| Formula | Symmetry | System | Functional | Remark | Result |
|---|---|---|---|---|---|
| orthorhombic SiSe2(110)/thortveitite-type In2Si2O7(110) heterojunction | - | - | r2SCAN+rVV10 with HSE06 band edges | - | valence band step from In2Si2O7 to SiSe2 1.67 eV; conduction band step from In2Si2O7 to SiSe2 -0.45 eV |
| AlFeNb | Amm2 | - | r2SCAN meta-GGA | - | ħω_p 2.03 eV; r.m.s. Fermi speed 2.03 ×10⁵ m/s; electrical resistivity times electron MFP 26.3 ×10⁻¹⁶ Ω m²; lowest Drude plasma frequency 1.93 eV; maximum plasma frequency 2.17 eV; product of resistivity and electron mean free path along the most favourable axis 23.6 ×10⁻¹⁶ Ω m² |
| CsTmZnSe3 | Cmcm | - | r2SCAN and r2SCAN+rVV10 | - | highest LO frequency of the IR-active modes 249 1/cm |
| dhcp Y | P63/mmc | - | r2SCAN meta-GGA | - | Y 4d projected DOS at the Fermi level (states/eV per Y atom) 1.14 |
| Cl6K2NaTl | P21/c | - | r2SCAN+rVV10 | - | density of states effective mass for electrons 0.98 m0; effective conduction band density of states (300 K) 2.4e+19 per cm³; CB1–CB2 separation 0.32 eV; valence-band hole effective mass 7.5 m0; hole density-of-states effective mass 8.9 m0; NV (300 K) 6.7e+20 per cm³ |
| Cu2O4Y | C2/c | - | r2SCAN+U | - | theoretical density 6.11 g/cm³ |
| CrNiS3Tl | P21/m | - | r2SCAN meta-GGA | - | local magnetic moment on Ni -1.08 Bohr magnetons; local magnetic moment on Cr 2.68 Bohr magnetons |
| Fr2C2O4·H2O | C2/c | - | r2SCAN meta-GGA | - | calculated minimum direct band gap 3.94 eV; calculated band gap including spin-orbit coupling 3.89 eV; calculated direct band gap with SOC 3.91 eV |
| F6K2NaY | Fm-3m | holes | HSE06 + spin-orbit coupling | The holes are so heavy that they may hop rather than move in bands, which the calculation assumes | Seebeck coefficient S at T = 600 K and doping concentration 1e+18 cm⁻³ 871 uV/K; Seebeck coefficient S at T = 600 K and doping concentration 1e+19 cm⁻³ 672 uV/K; Seebeck coefficient S at T = 600 K and doping concentration 1e+20 cm⁻³ 474 uV/K; Seebeck coefficient S at T = 600 K and doping concentration 1e+21 cm⁻³ 274 uV/K |
| ordered Lu3Al0.5Ga0.5N | Fm-3m | - | rVV10+SOC | - | electronic density of states near the Fermi level (within about 0.2 eV) 0.378 states/eV per atom |
| C49 Si2Ti | - | - | revTPSS | - | magnetization M 0.0 μB/atom |
| LuH2O2Cl | P21/m | (010) surface, 5.2 Å film | optB88-vdW | - | surface electron affinity χ 3.1 eV |